r2SCAN predicts that Rh7Mo (P-6m2) has a formation energy of -0.1 eV/atom.
r2SCAN predicts that RhCoCr2 (Pmmm) has a nearest neighbours (Cr–Cr) of 2.57 Å, a nearest neighbours (Cr–Co) of 2.58 Å and a nearest neighbours (Cr–Rh) of 2.64 Å.
r2SCAN predicts that Sr3H5F (Cmcm) has a distance to the next valence band of 1.01 eV.
r2SCAN predicts that a neutral O vacancy in SrCu2O2 (I41/amd) (O-rich) has a unrelaxed formation energy of 4.75 eV and a change of net moment of 0.0 μB.
r2SCAN predicts that Sc3Hf6Co8 (I4/mmm) has a bulk modulus of 124 GPa.
r2SCAN with HSE06 band edges gives O-site N (N_O) in In2O5P (P-1) (site 2i at 0.21 0.18 0.71) a unpaired electrons (charge +1) of 0.00, a unpaired electrons (charge 0) of 1 and a unpaired electrons (charge -1) of 0.00.
HISS gives Lu2Cu2SrPbTe6 (Amm2) a calculated band gap of 1.6 eV.
r2SCAN gives In2WTi5 (I4/mmm) a resistivity times mean free path along worst axis of 39.6 ×10⁻¹⁶ Ω m².